Computed values

formula, space group, functional, unit cell volume [Å³], number of formula units Z
InSnSb, P63mc, DFT (PBEsol), 172.2, 2